* Ce<sub>2</sub>PbSi<sub>2</sub>S<sub>8</sub> [Cc]: DFT-r2SCAN Ce spin moment magnitude (with SOC) 0.98 Bohr magnetons
* SnTl<sub>2</sub>Eu [Cmcm]: DFT-r2SCAN Eu spin moment magnitude (with SOC) 6.86 Bohr magnetons
* PtMnZr<sub>2</sub> [P4/mmm]: DFT-r2SCAN Zr spin moment magnitude (with SOC) 0.44 Bohr magnetons, Mn spin moment magnitude (with SOC) 3.51 Bohr magnetons
* Pt<sub>2</sub>Gd<sub>3</sub>Si<sub>4</sub> [C2/m]: DFT-r2SCAN Gd spin moment magnitude (with SOC) 7.07 Bohr magnetons
* IrRuAlO<sub>6</sub> [P-31c]: DFT-r2SCAN Ru spin moment magnitude (with SOC) 1.12 Bohr magnetons, spin contribution to the total magnetic moment with SOC 2.14 μB per formula unit
* PaLa<sub>3</sub>Rb<sub>3</sub>S<sub>8</sub> [R-3m]: r2SCAN+rVV10 Pa spin moment magnitude (with SOC) 0.82 Bohr magnetons, spin contribution to the total magnetic moment with SOC 0.93 μB per formula unit
* CaYBi [I4/mmm]: r2SCAN+rVV10 Y spin moment magnitude (with SOC) 0.42 Bohr magnetons, spin contribution to the total magnetic moment with SOC 0.73 μB per formula unit
* Pt<sub>4</sub>CoFe<sub>5</sub> [Pmmm]: DFT-r2SCAN Co spin moment magnitude (with SOC) 1.92 Bohr magnetons, Pt spin moment magnitude (with SOC) 0.43 Bohr magnetons, spin contribution to the total magnetic moment with SOC 19.16 μB per formula unit